First-principles data

According to MACE-MPA-0 (machine-learned potential), V<sub>4</sub>WC<sub>5</sub> in P-6m2 has a lowest optical phonon frequency at Γ (imaginary shown as negative) of 82.18 cm^-1.

According to DFT (PBEsol), CsBrF<sub>6</sub> in R-3m (same cell size and shape as CsClF<sub>6</sub>) has a lowest optical phonon frequency at Γ (imaginary shown as negative) of 43.77 cm^-1, a direction-averaged optical dielectric constant of 2.368, a long-wavelength index of refraction (isotropic average) of 1.539 and a birefringence n<sub>∥</sub> − n<sub>⊥</sub> relative to the optic axis of 0.004.

According to hybrid DFT (HSE06), TiIn3 in I4/mmm has a lowest optical phonon frequency at Γ (imaginary shown as negative) of 79.28 cm^-1.

At the DFT (PBEsol) level, RuGe2 in C2/m (at 10 GPa) shows a lowest optical phonon frequency at Γ (imaginary shown as negative) of 133.2 cm^-1.